DFT results

compound  symmetry  system  functional  remark  result
ScIn3GaN5(11-20) slab  #160  6.9 Å thick film  AM05  -  surface EA 3.64 eV
SrVHTeO6(001) slab  #14  terminated by H over O (out of TeO), O, O, Te (out of TeO) and VO, from the bulk band edges  r²SCAN  -  surface EA 3.49 eV
Cd4ZnS4Se(010) slab  #44  6.1 Å thick film  r2SCAN+D3(BJ)  -  surface EA 3.92 eV
AsS2  #5  two-dimensional crystal, 1L  HSE06+D3  -  surface EA 3.08 eV
Be2(BO3)F(0001) slab  #167  terminated by half a plane of F over Be, from the bulk band edges  r²SCAN  -  surface EA 3.40 eV
KPrSiS4(001) slab  #4  terminated by K over S, from the bulk band edges  r2SCAN+rVV10  4f levels left out  surface EA 1.66 eV
Cs2SrV4O12(001) slab  #123  terminated by half a plane of Cs2Sr over 4 O, from the bulk band edges  r²SCAN  -  surface EA 2.99 eV
MgHg2Se3(100) slab  #44  terminated by MgHg2Se3 over MgHg2Se3, from the bulk band edges  r2SCAN+rVV10  -  surface EA 5.33 eV
scandium thiophosphate (ScPS4)  -  two-dimensional crystal  r2SCAN+D3(BJ)-ATM  -  EA 4.52 eV
PdAsS(001) slab  #198  11.8 Å thick film  HSE06  doubtful: this k-mesh is coarse for a metal  surface EA 5.12 eV
Hf2N2Se  P63/mmc  (11-20) surface, 7.2 Å film  HSE06  -  surface EA 4.13 eV
KGdW2O8  C2/c  (11-2) surface, ending in 2 O over O, from the bulk band edges  HSE06  -  surface EA 3.60 eV
BiRuO4  C2/c  (110) surface, ending in O over Bi, from the bulk band edges  r²SCAN  -  surface EA 5.12 eV
NiRe2O8  C2/m  (11-1) surface, ending in O over O and O, from the bulk band edges  HSE06  -  surface EA 4.41 eV
Ge2Si3(001) slab  #15  15.5 Å layer with hydrogen surface passivation  rSCAN  -  surface EA 3.63 eV
CaMg2Bi2  P-3m1  (10-11) surface, ending in Mg over Bi, from the bulk band edges  r2SCAN+rVV10  -  surface EA 2.69 eV
sodium aurate (NaAuO2)  #63  (110) surface, terminated by Na over 2 O, from the bulk band edges  HSE06  -  surface EA 2.87 eV
LaCuMgSe3(101) slab  #11  terminated by Se over Mg, from the bulk band edges  HSE06  -  surface EA 4.10 eV
TiSnS4(001) slab  #14  12.2 Å thick film  PBEsol  -  surface EA 5.32 eV
double perovskite lanthanum zinc titanate(010) slab  -  terminated by O over O and La, from the bulk band edges  HSE06  -  surface EA 2.18 eV
IrSbP(010) slab  #14  12.3 Å thick film  sX-LDA  -  surface EA 4.95 eV
BS2  P21/c  (001) surface, ending in BS2 over BS2, from the bulk band edges  HSE06  -  surface EA 3.23 eV
Zr2Pd2GaBi  I-42d  (101) surface, ending in ZrBi over Pd and ZrGa, from the bulk band edges  r²SCAN  -  surface EA 3.62 eV
Zn2GeSiP4(101) slab  #82  terminated by Zn over P and Ge, from the bulk band edges  HSE06  -  surface EA 3.20 eV
rubidium chromate (Rb2CrO4)  #62  (100) surface, terminated by Rb over O, from the bulk band edges  HSE06  -  surface EA 1.98 eV
Rb2C6O4Br2·2H2O(11-1) slab  #14  terminated by Br (out of BrH) over half a plane of Rb2O2, H (out of BrH) and OH, from the bulk band edges  r2SCAN+rVV10  -  surface EA 3.34 eV
C2H8Br3CuNO(001) slab  #2  terminated by Br over H and Cu, from the bulk band edges  r2SCAN+rVV10  -  surface EA 5.72 eV
double perovskite Sc2MnNiO6(010) slab  -  5.3 Å thick film  PBEsol+U  not the ground state  surface EA 4.56 eV
BaBi2O6(10-11) slab  #162  terminated by O over O and Bi, from the bulk band edges  r²SCAN  -  surface EA 5.58 eV
Cs2SnI6  Fm-3m  (331) surface, ending in CsI3 over Sn, from the bulk band edges  HSE06  -  surface EA 5.28 eV
Ba3TaAs3O(011) slab  #62  terminated by BaAs over BaAs and TaO, from the bulk band edges  r2SCAN+rVV10  -  surface EA 2.29 eV
Ga5N2P3(100) slab  #44  7.1 Å thick film  HSEsol  -  surface EA 3.71 eV